| crystal | space group | theory | remark | result |
|---|---|---|---|---|
| In2Ga2AsSb2P | Pm | MS2 | - | cell volume (8 atoms) 220.2 Å³ |
| hexagonal ZnCaSi | #187 | r²SCAN | - | cell volume 64.05 Å³; number of formula units Z 1 |
| tetragonal Pb4SnGe5 | #82 | GGA-PBEsol | - | cell volume (20 atoms) 618.8 Å³ |
| rhombohedral PuLa3Cs4Te8 | #166 | r2SCAN+rVV10 | - | cell volume (hexagonal axes, Z = 3) 2034 Å³ |
| tetragonal NaK5O2Po | #123 | r²SCAN | - | cell volume (9 atoms) 288.3 Å³ |
| orthorhombic PdSrBaSi3 | #69 | r²SCAN | - | cell volume 1173 Å³; number of atoms in the cell 48; volume per atom 24.43 Å³ |
| rhombohedral Sr4N2HCl | #166 | r2SCAN+rVV10 | - | cell volume (hexagonal axes, 24 atoms) 505.9 Å³ |
| V4I3Br5 | Cm | r2SCAN+D3(BJ) | not the ground state | cell volume 681.8 Å³; number of atoms in the cell 24; volume per atom 28.41 Å³ |
| RbGdSiS4 | Pnma | r2SCAN+rVV10 | - | cell volume 707.6 Å³; number of atoms in the cell 28; volume per atom 25.27 Å³ |
| tetragonal ZnCrNb2 | #123 | HSE | - | cell volume 61.49 Å³; number of atoms in the cell 4; volume per atom 15.37 Å³ |
| Ca6Sb5P | P31m | DFT-LDA | - | cell volume (12 atoms) 347.1 Å³ |
| cubic Ga6InAlSb8 | #216 | GGA-PBE | - | cell volume 1974 Å³; number of formula units Z 4 |